Zr3ZnN in Cmcm; r2SCAN meta-GGA; phonon cutoff energy: 65 meV